Computed values

baddeleyite (zirconium dioxide), N–N defect pair (NO–NO) / HSE (remark: N_O–N_O(+6) may not be converged) / net spin moment at charge +6: 0 μ_B
BaV2P2 in I4/mmm / r²SCAN / maximum sphere-projected spin moment: 0.96 μ_B